r2SCAN with HSE06 band edges predicts that nitrogen incorporated on the oxygen sublattice (N_O) in Ba4 Ga2 O7 (P2_1/c, #14) (site 2a at 0 0 0) has a unpaired electrons (charge +3) of 2, a unpaired electrons (charge +2) of 1, a unpaired electrons (charge +1) of 0.00, a unpaired electrons (charge 0) of 1 and a unpaired electrons (charge -1) of 0.00. r²SCAN gives Hf1 Li4 O6 Ru1 (C2, #5) a sizes of spin moments (with spin-orbit coupling, Ru) of 1.14 μB. r²SCAN predicts that Gd1 O6 Os1 Sr2 (C2/m, #12) has a distance to the next valence band of its spin of 0.15 eV. r²SCAN gives Au2 Ge1 La1 Zn1 (I-4m2, #119) a plasma frequency of 4.73 eV, a rms Fermi velocity of 6.58 ×10⁵ m/s, a resistivity times mean free path of 15.3 ×10⁻¹⁶ Ω m², a lowest plasma frequency of 3.74 eV, a highest plasma frequency of 5.15 eV and a resistivity times mean free path along best axis of 12.9 ×10⁻¹⁶ Ω m². vdW-DF2 predicts that Ta2AlC MAX phase (P6_3/mmc, #194) has an elastic constant C33 of 296 GPa, an elastic constant C44 of 135 GPa and an elastic constant C66 of 94.8 GPa. r²SCAN predicts that HfBeB (P-6m2) has a mean Bader charge (Hf) of 1.66 e, a mean Bader charge (Be) of 1.23 e and a mean Bader charge (B) of -2.89 e. r²SCAN predicts that the (100) surface of ZrNb7 (P4/mmm) has a surface energy of 2.04 J/m². G0W0@r2SCAN predicts that As2 Hg1 O7 Sr1 (P-1, #2) has a theoretical band gap by G0W0 of 3.94 eV.